DFT results

- delta-SrSiO3, Sr self-interstitial: HSE06 (remark: further charges may be stable) trap level E_t − E_v (+/2+) 4.82 eV, trap depth E_c − E_t (+/2+) 1.37 eV, trap level E_t − E_v (0/+) 5.72 eV, trap depth E_c − E_t (0/+) 0.47 eV
- Hf2RuPdBi2 (I-42d), Ru vacancy: HSE06 trap level E_t − E_v (+/2+) 0.54 eV, trap depth E_c − E_t (+/2+) 0.01 eV, trap level E_t − E_v (0/+) 0.55 eV, trap depth E_c − E_t (0/+) 0.00 eV
- ZnTe (F-43m, #216), Hf replacing Zn: HSE06 trap level E_t − E_v (+/2+) 1.00 eV, trap depth E_c − E_t (+/2+) 1.32 eV, trap level E_t − E_v (0/+) 1.70 eV, trap depth E_c − E_t (0/+) 0.62 eV, trap level E_t − E_v (-/0) 2.21 eV, trap depth E_c − E_t (-/0) 0.11 eV
- Ti3GeO8 (C222, #21), Sm replacing Ti, Wyck. 4k, x/a = 0.25, y/b = 0.25, z/c = 0.75: HSE06 (remark: further charges may be stable; 4f levels left out) trap level E_t − E_v (-/0) 1.18 eV, trap depth E_c − E_t (-/0) 2.79 eV
- wurtzite AlN (P63mc), O on N's site next to Si on Al's site: r2SCAN trap level E_t − E_v (0/2+) 3.27 eV, trap level E_t − E_v (-/0) 4.93 eV
- monoclinic HfO2 (P21/c), Ti on Hf's site next to interstitial N: HSE06 (remark: Ti_Hf–N_i(-3) can rearrange into a lower defect; a lower state of Ti_Hf–N_i(-4) may be missing; Ti_Hf–N_i can rearrange into a lower defect) trap level E_t − E_v (4-/3-) 4.69 eV, trap depth E_c − E_t (4-/3-) 1.00 eV
- beta-Ga2O3, S–Li complex (S_O–Li_i): PBE0 (remark: S_O–Li_i(+5) may not be converged) trap level E_t − E_v (3+/5+) 1.28 eV
- ordered Mg0.25Zn0.75O (Pmn2_1, #31), N replacing O, on the 2a site, fractional coordinates 0, 0.17, 0.62: r2SCAN with HSE06 band edges (remark: further charges may be stable) trap level E_t − E_v (-/0) 2.00 eV, trap depth E_c − E_t (-/0) 1.20 eV
- Ba2Si5N8 (Pmn2_1, #31), O replacing N, on the 2a site, fractional coordinates 0, 0.8, 0.84: HSE06 trap level E_t − E_v (0/+) 3.94 eV, trap depth E_c − E_t (0/+) 0.19 eV
- anatase TiO2 (I4_1/amd, #141), N–N complex (N_O–N_O): r2SCAN (remark: a level of N_O–N_O may be missing) trap level E_t − E_v (2+/4+) 1.79 eV, trap level E_t − E_v (2-/2+) 2.16 eV
- zinc-blende SiC, B–vacancy complex (B_C–V_Si): HSE06 (remark: B_C–v_Si(0) can rearrange into a lower defect; B_C–v_Si(-1) can rearrange into a lower defect) trap level E_t − E_v (-/0) 1.17 eV, trap depth E_c − E_t (-/0) 1.06 eV
- LaPS4 (I4_1/acd, #142), Cl replacing S, 32g site at (0.1, 0.11, 0.0): r2SCAN+rVV10 with HSE06 band edges trap level E_t − E_v (0/+) 1.95 eV, trap depth E_c − E_t (0/+) 1.59 eV, trap level E_t − E_v (-/0) 2.02 eV, trap depth E_c − E_t (-/0) 1.52 eV
- anti-CdCl2-type Cs2O, Ca replacing Cs: HSE06 trap level E_t − E_v (0/+) 1.76 eV, trap depth E_c − E_t (0/+) 0.50 eV
- TiSn9O20 (C2/m, #12), Al replacing Sn, Wyckoff position 2c at (0, 0, 0.5): HSE06 (remark: further charges may be stable) trap level E_t − E_v (-/0) 0.76 eV, trap depth E_c − E_t (-/0) 2.51 eV
- Bi3(TeO6)(BO3) (P6_3, #173), Co replacing Te: DD-RSH-CAM (remark: further charges may be stable) trap level E_t − E_v (+/3+) 0.56 eV, trap depth E_c − E_t (+/3+) 4.28 eV, trap level E_t − E_v (2-/+) 1.61 eV, trap depth E_c − E_t (2-/+) 3.23 eV, trap level E_t − E_v (3-/2-) 1.70 eV, trap depth E_c − E_t (3-/2-) 3.15 eV
- NaBS2O8 (P2/c, #13), O monovacancy, 4g site at (0.33, 0.34, 0.81): r2SCAN with HSE06 band edges (remark: further charges may be stable) trap level E_t − E_v (0/2+) 2.05 eV, trap depth E_c − E_t (0/2+) 6.20 eV